With DFT-r2SCAN, we obtain for Sc9Co4Ga2Si [P4/mmm] (remark: the magnetic order is undecided) a total magnetic moment per atom of 0.00 μ_B/atom.
With DFT-r2SCAN, we obtain for orthorhombic NbCoRhPt [#47] a total magnetic moment per atom of 0.00 μ_B/atom.
With r2SCAN+U+rVV10, we obtain for trigonal Tl3CaMn2Cl9 [#164] a total magnetic moment per atom of 0.00 μ_B/atom.
Calculations on orthorhombic CrSCl [#59] with DFT (LDA) yield a total magnetic moment per atom of 1.00 μ_B/atom.
With SCAN, we obtain for alpha-MnS (remark: in its own antiferromagnetic order) a total magnetic moment per atom of 0.00 μ_B/atom.
Calculations on ramsdellite-type TiO2 with revTPSS yield a total magnetic moment per atom of 0.00 μ_B/atom.
With DFT-r2SCAN, we obtain for GdIn3O6 [C2] (remark: the magnetic order is undecided) a total magnetic moment per atom of 0.17 μ_B/atom.
With DFT-PBEsol, we obtain for orthorhombic LaNi12B6 [#36] a total magnetic moment per atom of 0.00 μ_B/atom.